{"formula": "Mg3SrSiN4", "sg": "I41/a", "case": "substitutional Co on the Mg site (CoMg), on the 16f position with (x, y, z) = (0.02, 0.41, 0.56)", "xc": "r²SCAN with HSE06 band edges", "free-to-bound emission linewidth at 300 K (electron capture in charge state +1) [eV]": 0.57}
{"formula": "Sc4ZnAs4S", "sg": "R3m", "case": "-0.5% uniaxial strain parallel to [11-20]", "xc": "r2SCAN meta-GGA", "length of lattice vector c [Å]": 52.45, "ρ [g/cm3]": 3.588, "⟨dNN⟩ [Å]": 2.541, "d_min(As–first shell) [Å]": 2.398, "longest center-to-vertex distance in the As coordination polyhedron [Å]": 2.658, "mean transverse normal strain [%]": 0.189}
{"formula": "CrMg5S6", "sg": "C2/m", "xc": "r2SCAN meta-GGA", "VB1–VB2 splitting in the spin channel of the VBM [eV]": 1.15}
{"formula": "WBi6O12", "sg": "R-3", "xc": "r²SCAN+rVV10", "elastic compliance sum S11 + S12 at 0 K [1/TPa]": 6.27, "compliance coefficient S13 (0 K) [1/TPa]": -1.37, "compliance coefficient S33 (0 K) [1/TPa]": 5.48}
{"formula": "ordered Mg0.25Cd0.75Se", "sg": "P-43m", "case": "Cd vacancy (VCd)", "xc": "r²SCAN+rVV10 with HSE06 band edges", "E(1−/2−) - E_VBM [eV]": 1.23, "E_CBM - E(1−/2−) [eV]": 0.81}
{"formula": "VInBr3", "sg": "Pnma", "xc": "r²SCAN+U+rVV10", "E_hull [meV atom⁻¹]": 8, "ρ [g/cm3]": 4.89}
{"formula": "AgBa2F8", "sg": "Immm", "xc": "r²SCAN and HSE06", "static dielectric constant ε0": 7.8}
{"formula": "PtNi2Zn", "sg": "I-4m2", "xc": "MACE-MPA-0 (machine-learned potential)", "wavenumber of the lowest-lying optical phonon at the Brillouin zone centre (negative if imaginary) [1/cm]": 130.1}